| Crystal | Symmetry | Method | Result |
|---|---|---|---|
| Ti2RuMo | P4/mmm, no. 123 | DFT (LDA) | cell volume 57.22 Å³; number of atoms in the cell 4; volume per atom 14.30 Å³ |
| Pr2NiCuAl2 | Pm | DFT-PBE | cell volume V (Z = 3) 368.5 Å³ |
| Co2AgSn4 | R-3m | PET-OMat-S (machine-learned potential) | volume of the conventional unit cell (hexagonal axes) 424.0 Å³; number of formula units Z 3 |
| Xe | Fm-3m, no. 225 | vdW-DF3-opt2 | conventional cell volume 228.8 Å³; number of atoms in the cell 4; volume per atom 57.19 Å³ |
| PF5 | I4/m, no. 87 | r²SCAN+D3(BJ) | unit cell volume (12 atoms) 139.3 Å³ |
| LiLaHfTiO6 | F-43m, no. 216 | SevenNet-l3i5 (machine-learned potential) | unit cell volume 509.8 Å³; number of formula units Z 4 |
| CdBe6S7 | R3m, no. 160 | HISS | cell volume V (hexagonal axes, 42 atoms) 652.4 Å³ |
| CuNi2PtO5 | C2/m | r²SCAN+U | conventional cell volume (36 atoms) 383.4 Å³ |
| La5Bi3 | P63/mcm, no. 193 | DFT-PBEsol | cell volume V 528.0 Å³; number of formula units Z 2 |
| Ti4VC5 | R-3m, no. 166 | DFT-PBE | cell volume V (hexagonal axes) 297.5 Å³; number of formula units Z 3 |
| CsDyZnSe3 | Cmcm, no. 63 | r²SCAN+rVV10 | unit cell volume 707.5 Å³; number of formula units Z 4; volume per atom 29.48 Å³ |
| Ba2ZnGe3 | P6/mmm, no. 191 | DFT-r2SCAN | unit cell volume 329.2 Å³; number of atoms in the cell 12 |
| RbBaSb | P63/mmc, no. 194 | LAK | unit cell volume (Z = 2) 252.2 Å³ |
| AmTa3O9 | P21/m, no. 11 | DFT-r2SCAN | unit cell volume (26 atoms) 334.1 Å³; volume per atom 12.85 Å³ |
| ZrSiTe | P4/nmm | PBE+D3(BJ) | cell volume V (6 atoms) 123.3 Å³ |
| Na3NiF6 | P21/c | PBE+U | unit cell volume 253.8 Å³; number of atoms in the cell 20; volume per atom 12.69 Å³ |
| Ge3Se2Te | C2/c, no. 15 | DFT-PBEsol | cell volume V 549.9 Å³; number of formula units Z 4 |
| SrScAu2 | P4/mmm, no. 123 | DFT-r2SCAN | unit cell volume 92.28 Å³; number of formula units Z 1 |
| In2ZrBr6 | I4/m, no. 87 | r²SCAN+rVV10 | cell volume 565.4 Å³; number of atoms in the cell 18 |
| LiO2 | R-3m, no. 166 | DFT-r2SCAN | conventional cell volume (hexagonal axes, 9 atoms) 80.91 Å³; volume per atom 8.990 Å³ |
| TaPd5Pt6 | Immm | DFT-r2SCAN | volume of the unit cell 365.0 Å³; number of atoms in the cell 24 |
| Nb2VGe6 | C222, no. 21 | SG4 | cell volume V 275.6 Å³; number of formula units Z 2 |
| Pt3Cu2 | R-3m, no. 166 | DFT-r2SCAN | volume of the conventional unit cell (hexagonal axes, Z = 3) 209.4 Å³ |
| ZrScP4 | P6/mmm | DFT-HSE06 | unit cell volume (6 atoms) 97.95 Å³ |